compound & symmetry & theory & remark & result \\
\hline
Br7 Cs1 Na2 Pb2 & I4/mmm, #139 & r2SCAN+rVV10 shifted to the HSE06 gap & - & calculated absorption threshold measured from the band-gap energy 0.01 eV; photon energy hν at the 10 per micron onset of direct absorption 3.28 eV; coefficient of direct absorption for 589 nm light 0.00 per μm; limiting efficiency of a 0.5-micrometre-thick solar cell based on the direct absorption spectrum 10.3 % \\
C12H16NiS8 & P1 & r2SCAN+rVV10 shifted to the HSE06 gap & - & calculated absorption threshold measured from the band-gap energy 0.00 eV; photon energy hν at the 10 per micron onset of direct absorption 0.64 eV; coefficient of direct absorption for 589 nm light 1.3 per μm; limiting efficiency of a 0.5-micrometre-thick solar cell based on the direct absorption spectrum 5.3 % \\
Br2 Ce1 O1 & P63/mmc, #194 & r2SCAN+rVV10 shifted to the HSE06 gap & - & calculated absorption threshold measured from the band-gap energy 0.08 eV; photon energy hν at the 10 per micron onset of direct absorption 2.16 eV; coefficient of direct absorption for 589 nm light 5.4 per μm; limiting efficiency of a 0.5-micrometre-thick solar cell based on the direct absorption spectrum 20.5 % \\
Co1 O24 P6 W3 & R3, #146 & r2SCAN+U shifted to the HSE06 gap & - & calculated absorption threshold measured from the band-gap energy 0.09 eV; photon energy hν at the 10 per micron onset of direct absorption 2.49 eV; coefficient of direct absorption for 589 nm light 1.3 per μm; limiting efficiency of a 0.5-micrometre-thick solar cell based on the direct absorption spectrum 25.6 % \\
La4Co3FeO12 & P-1 & r2SCAN+U shifted to the HSE06 gap & - & calculated absorption threshold measured from the band-gap energy 0.47 eV; photon energy hν at the 10 per micron onset of direct absorption 3.36 eV; coefficient of direct absorption for 589 nm light 0.00 per μm; limiting efficiency of a 0.5-micrometre-thick solar cell based on the direct absorption spectrum 5.9 % \\
O5 U1 V1 & Pbcm, #57 & r2SCAN+U shifted to the HSE06 gap & - & calculated absorption threshold measured from the band-gap energy 0.73 eV; photon energy hν at the 10 per micron onset of direct absorption 3.50 eV; coefficient of direct absorption for 589 nm light 0.00 per μm; limiting efficiency of a 0.5-micrometre-thick solar cell based on the direct absorption spectrum 4.7 % \\
Ho1 K2 Nd1 Te4 & P2/m, #10 & r2SCAN+rVV10 shifted to the HSE06 gap & 4f levels left out & calculated absorption threshold measured from the band-gap energy 0.80 eV; photon energy hν at the 10 per micron onset of direct absorption 2.82 eV; coefficient of direct absorption for 589 nm light 0.12 per μm; limiting efficiency of a 0.5-micrometre-thick solar cell based on the direct absorption spectrum 9.6 % \\
TlFeVSe3 & P21/m & r2SCAN shifted to the HSE06 gap & - & calculated absorption threshold measured from the band-gap energy 0.09 eV; photon energy hν at the 10 per micron onset of direct absorption 1.32 eV; coefficient of direct absorption for 589 nm light 17 per μm; limiting efficiency of a 0.5-micrometre-thick solar cell based on the direct absorption spectrum 23.8 % \\
Pr1 S6 Y3 & P21/m, #11 & r2SCAN shifted to the HSE06 gap & 4f levels left out & calculated absorption threshold measured from the band-gap energy 0.67 eV; photon energy hν at the 10 per micron onset of direct absorption 3.79 eV; coefficient of direct absorption for 589 nm light 0.033 per μm; limiting efficiency of a 0.5-micrometre-thick solar cell based on the direct absorption spectrum 9.5 % \\
Cs1 F6 Re1 & R-3, #148 & r2SCAN shifted to the HSE06 gap & - & calculated absorption threshold measured from the band-gap energy 0.02 eV; photon energy hν at the 10 per micron onset of direct absorption 2.06 eV; coefficient of direct absorption for 589 nm light 9.3 per μm; limiting efficiency of a 0.5-micrometre-thick solar cell based on the direct absorption spectrum 4.6 % \\
Ho2 K2 Pa1 S6 & C2/m, #12 & r2SCAN+rVV10 shifted to the HSE06 gap & 4f levels left out & calculated absorption threshold measured from the band-gap energy 0.04 eV; photon energy hν at the 10 per micron onset of direct absorption 4.71 eV; coefficient of direct absorption for 589 nm light 4.7 per μm; limiting efficiency of a 0.5-micrometre-thick solar cell based on the direct absorption spectrum 18.8 % \\
La1 Mo1 N3 & Pm, #6 & r2SCAN shifted to the HSE06 gap & - & calculated absorption threshold measured from the band-gap energy 0.96 eV; coefficient of direct absorption for 589 nm light 10 per μm; limiting efficiency of a 0.5-micrometre-thick solar cell based on the direct absorption spectrum 10.0 % \\